First-principles data

Cu2GeSSe2 (Cmc21) (+1.2% biaxial strain in the (010) plane) was studied in r²SCAN, where its longest Se–neighbour distance in the first coordination sphere equals 2.448 Å and its out-of-plane strain normal to (010) equals -0.895 %.